Computed values

With r2SCAN, we obtain for Ce2WN4 [#139] a shear modulus of elasticity of 109 GPa, a modulus of elasticity of 278 GPa, a Poisson coefficient of 0.27, a density of 9.01 g/cm³, an incompressibility K of 203 GPa and an A_U of 0.27.